Simulation summary

compound  space group  method  result
TaRu  Cmmm  r²SCAN  ρλ product along the least favorable axis 8.10 ×10⁻¹⁶ Ω m²
Ni5Pt6V  Cmmm  r²SCAN  ρλ product along the least favorable axis 11.9 ×10⁻¹⁶ Ω m²; transport spin polarization 19 %
MoNTi  P4/nmm  r²SCAN  ρλ product along the least favorable axis 11.2 ×10⁻¹⁶ Ω m²
Ge7La3Pd2  P2/m  r²SCAN  ρλ product along the least favorable axis 40.5 ×10⁻¹⁶ Ω m²
Ba3In11  Immm  r²SCAN  ρλ product along the least favorable axis 27.5 ×10⁻¹⁶ Ω m²
CuGe2In3Y3  P-62m  r²SCAN  ρλ product along the least favorable axis 23.9 ×10⁻¹⁶ Ω m²
Ca2IrZn3Ga4  P-4m2  r²SCAN  ρλ product along the least favorable axis 32.2 ×10⁻¹⁶ Ω m²
AgTe3  I4/mmm  r2SCAN+rVV10  ρλ product along the least favorable axis 30.6 ×10⁻¹⁶ Ω m²
Ag2AuF3  C2/m  r²SCAN  ρλ product along the least favorable axis 324 ×10⁻¹⁶ Ω m²; transport spin polarization -5 %
Mn3NaO12V4  C2/m  r2SCAN+U  ρλ product along the least favorable axis 309 ×10⁻¹⁶ Ω m²; transport spin polarization 100 %
Cu5Ni  Cm  r²SCAN  ρλ product along the least favorable axis 8.71 ×10⁻¹⁶ Ω m²
BaIrSi2  R-3m  r²SCAN  ρλ product along the least favorable axis 22.6 ×10⁻¹⁶ Ω m²
Fe14IrNi  Cmmm  r²SCAN  ρλ product along the least favorable axis 13.1 ×10⁻¹⁶ Ω m²; transport spin polarization 54 %
Ti2Ta2NbC5  R3m  r²SCAN  ρλ product along the least favorable axis 12.4 ×10⁻¹⁶ Ω m²
Ge4La3Pd2Ru2  Immm  r²SCAN  ρλ product along the least favorable axis 29.2 ×10⁻¹⁶ Ω m²
ScY  Pnma  r²SCAN  ρλ product along the least favorable axis 29.2 ×10⁻¹⁶ Ω m²; transport spin polarization 0.0 %
BaIn3Y2  P4/mmm  r²SCAN  ρλ product along the least favorable axis 56.6 ×10⁻¹⁶ Ω m²
InGa3Al  C2/m  r²SCAN  ρλ product along the least favorable axis 14.2 ×10⁻¹⁶ Ω m²
As8Cu5La4  Amm2  r²SCAN  ρλ product along the least favorable axis 448 ×10⁻¹⁶ Ω m²
As2U  Pnma  r²SCAN  ρλ product along the least favorable axis 85.3 ×10⁻¹⁶ Ω m²; transport spin polarization 17 %
La6Ge2SbTe3  C2/m  r2SCAN+rVV10  ρλ product along the least favorable axis 60.2 ×10⁻¹⁶ Ω m²
GaIrMg3  Pmmn  r²SCAN  ρλ product along the least favorable axis 18.2 ×10⁻¹⁶ Ω m²
Zr2Co2Ga  Immm  r²SCAN  ρλ product along the least favorable axis 20.5 ×10⁻¹⁶ Ω m²; transport spin polarization 30 %
Au2SnZn  Pmmn  r²SCAN  ρλ product along the least favorable axis 13.7 ×10⁻¹⁶ Ω m²